First-principles data

Sr7LaPt2 (space group R-3m); DFT (r2SCAN); mean ε2 of the transitions between bands from 800 to 2500 nm: 23.8; mean absorption of a small sphere in water from 700 to 1350 nm: 9.7 μm² per μm³; mean absorption of a small sphere in water from 400 to 700 nm: 42.9 μm² per μm³